Computed values

Q: What does r2SCAN+rVV10 and r2SCAN give for Ge2P2S6 (Pc)?
A: The largest harvesting figure is 1.7 GPa.